Calculated properties

According to r²SCAN, HfPd2Zn [Fm-3m] has a cell volume (Z = 4) of 256.2 Å³ and a volume per atom of 16.01 Å³.